r2SCAN run on La2Ir3PtSb4 (lanthanum iridium platinum antimonide) (P-4m2), 121Sb Mössbauer parameters finished: mean IS (vs. InSb) = 2.21 mm/s
r2SCAN with HSE06's shift run on Ge34Si30Te36 glass (remark: a learned potential made the glass; this method failed a lab check: Tauc gap, between like materials) finished: theoretical Tauc-plot optical bandgap = 0.634 eV